Nb5Pd4P4 (I4/m) by r2SCAN → shear modulus 77.8 GPa, tensile modulus 207 GPa, lateral contraction ratio ν 0.33, mass density 8.62 g/cm3, bulk modulus B 201 GPa, universal anisotropic index 0.25